First-principles data

rhombohedral Ca₂Zn₁₇ in R3̄m, rhombohedral by r2SCAN → reflectivity at 450 nm 71 %, reflectivity at 550 nm 69 %, reflectivity at 633 nm 65 %, reflectivity at 650 nm 65 %